crystal, space group, method, result
barium gold phosphide (Ba₂AuP), "R3m, #160", r2SCAN and r2SCAN+rVV10, clamped-ion dielectric permittivity ε(∞) 9.25; ionic permittivity 5.79; refractive index 3.04; double refraction 0.253; reflectivity below the band gap 0.255; high-frequency polarizability α_∞ 25.1 Å³ per formula unit
magnesium zinc molybdenum nitride (MgZn₂MoN₄), "I4̄2m, #121", HSE06, clamped-ion dielectric permittivity ε(∞) 5.94; refractive index 2.44; double refraction 0.160; reflectivity below the band gap 0.175; high-frequency polarizability α_∞ 14.6 Å³ per formula unit